DFT results

crystal; symmetry; case; theory; result
P-31m CdAs2O6(10-11) on P-3m1 SnS2(0001); -; -; r²SCAN+rVV10 with HSE06 band edges; "barrier height for holes going from CdAs2O6 to SnS2 -1.72 eV; barrier height for electrons going from SnS2 to CdAs2O6 0.223 eV"
FeGa2Se4; P-42m; at 300 K; r²SCAN; "κ_lat 11 W/(m K); isotope-pure lattice thermal conductivity (LTC) 11 W/(m K); phonon thermal conductivity κ_ph in grains of size 100 nm 5.5 W/(m K); phonon thermal diffusivity 6.9 mm²/s; ρc_v 1.61 MJ/(m³ K); heat-capacity-weighted anharmonic phonon linewidth as a percentage of frequency 0.62"
tetragonal SrFeRuAs2; I-4m2; -; r²SCAN; "main component V_zz of the EFG tensor at Ru 2.33 ×10²¹ V/m²; EFG asymmetry (Ru) 0.07; Ru quadrupolar coupling constant C_Q (absolute value) 25.9 MHz; highest Ru NQR frequency 7.76 MHz; main component V_zz of the EFG tensor at As -1.94 ×10²¹ V/m²; EFG asymmetry (As) 0.01"
CaCu2; Imma; on the lattice of CaAu2; GGA-PBEsol; lowest q = 0 optical phonon frequency ν_opt (minus sign if imaginary) -52.50 cm^-1